When D0a NbPt₃ is calculated with DFT-r2SCAN, the volume of the conventional unit cell (8 atoms) is 125.1 Å³.
When Nb4Fe5Sb4 (space group P-43m) is calculated with DFT-r2SCAN, the conventional cell volume is 215.4 Å³ and the number of formula units Z is 1.
When orthorhombic CsGeBr₃ (space group Pmn2₁, No. 31) is calculated with r2SCAN+rVV10, the conventional cell volume (Z = 4) is 745.6 Å³.
We ran r2SCAN+D3(BJ) on trigonal HfSeTe (space group P3m1, No. 156) and found that its unit cell volume (Z = 1) is 84.13 Å³.
We ran MACE-MPA-0 (machine-learned potential) on trigonal Ga₃Al₃N₂As₄ (space group P3m1, No. 156) and found that its volume of the conventional unit cell is 232.2 Å³ and its number of formula units Z is 1.
We ran PBE+U on FeVO3 (space group R3c) and found that its unit-cell volume (hexagonal axes) is 313.8 Å³ and its number of formula units Z is 6.
We ran r2SCAN+rVV10 on tetragonal RaZnBi₂ (space group I4/mmm, No. 139) and found that its conventional cell volume is 534.9 Å³, its number of formula units Z is 4 and its volume per atom is 33.43 Å³.
When monoclinic LaY₂Cu₃O₆ (space group C2/m, No. 12) is calculated with DFT-PBEsol, the cell volume is 381.4 Å³ and the number of atoms in the cell is 24.
We ran r2SCAN+rVV10 on monoclinic AgInTiTe₃ (space group P2₁/m, No. 11) and found that its unit cell volume is 325.7 Å³ and its number of atoms in the cell is 12.
When orthorhombic TaWSe₄ (space group Pmma, No. 51) is calculated with r2SCAN+rVV10, the cell volume V (12 atoms) is 257.0 Å³.
When cubic BiTe (space group Fm-3m, No. 225) is calculated with r2SCAN+rVV10, the cell volume (Z = 4) is 266.6 Å³ and the volume per atom is 33.33 Å³.
We ran DFT-HSE06 on CrB-type YGe and found that its cell volume V (Z = 4) is 181.0 Å³.
We ran DFT-r2SCAN on orthorhombic CsKHfO₃ (space group Pnma, No. 62) and found that its unit cell volume (Z = 4) is 468.2 Å³ and its volume per atom is 19.51 Å³.
We ran DFT-r2SCAN on hexagonal HfCrN₂ (space group P-6m2, No. 187) (remark: doubtful) and found that its conventional cell volume (4 atoms) is 41.99 Å³.
We ran DFT-r2SCAN on orthorhombic Sc₅CAs₂ (space group Pbam, No. 55) and found that its unit cell volume is 289.4 Å³ and its number of atoms in the cell is 16.
We ran DFT-PBEsol on monoclinic Al₃S₄ (space group C2/m, No. 12) and found that its cell volume (14 atoms) is 242.8 Å³.